| formula | space group | functional | intrinsic charge-carrier density (n$_i$, 600 K) [per cm³] | intrinsic charge-carrier density (n$_i$, 900 K) [per cm³] |
|---|---|---|---|---|
| BaGaAsO | P6$_3$mc | r2SCAN with spin–orbit coupling | 1.3e+14 | 1.6e+16 |